Calculated properties

Compound; Symmetry; Method; Result
LiNCO; No. 8; DFT (PBE); "cell volume V 90.35 Å³; number of atoms in the cell 8"
TiRu₂Al; No. 123; DFT (PBE); cell volume V (Z = 1) 56.44 Å³
half-Heusler YPdBi; -; DFT (r2SCAN); "unit cell volume 299.7 Å³; number of formula units Z 4"
NbOsAs; No. 216; GAM; cell volume (Z = 4) 213.1 Å³
Ni₃In₂Sb₂; No. 12; DFT (PBEsol); "unit cell volume 247.3 Å³; number of atoms in the cell 14"
KNa₂BiBr₆; No. 146; DFT (LDA); unit cell volume (hexagonal axes, 30 atoms) 925.3 Å³
hcp Ru; -; r²SCAN+rVV10; "conventional cell volume 26.77 Å³; number of atoms in the cell 2; volume per atom 13.38 Å³"
Cu₃Al₁₄S₂₄; No. 8; DFT (r2SCAN); unit cell volume (82 atoms) 1471 Å³
Mg₈PtMo₁₅O₅₆; No. 1; hybrid DFT (HSE06); volume of the unit cell (80 atoms) 1320 Å³
Li₃SbO₄; No. 12; DFT (r2SCAN); "cell volume 149.6 Å³; number of atoms in the cell 16"
NaNdO2; R-3m; MACE-MPA-0 (machine-learned potential); "unit cell volume (hexagonal axes, 12 atoms) 191.2 Å³; volume per atom 15.93 Å³"
Na₂LiN₃O₆; No. 44; DFT (PBEsol); "unit-cell volume 295.2 Å³; number of atoms in the cell 24; volume per atom 12.30 Å³"